Computed values

Compound & Space group & Method & Remark & Mean electron mass [m_e] \\
\hline
BaHgBr6 & P2/m & r2SCAN+rVV10 & - & 0.65 \\
Hf2FePtSb2 & I-42d & r2SCAN+rVV10 & doubtful & 1.87 \\
Nd3Si2S8Br & C2/c & DFT (r2SCAN) & - & 1.70 \\
Cs2Rb2V2O7 & C2/m & DFT (r2SCAN) & - & 5.00 \\
NaEuW2O8 & I-4 & DFT (r2SCAN) & - & 34.00 \\
KTl(HF2)2 & I422 & DFT (r2SCAN) & - & 0.98 \\
C13H13NO2 & Cc & r2SCAN+rVV10 & - & 10.00 \\
Na4ZnNp3N8 & R-3m & DFT (r2SCAN) & - & 3.60 \\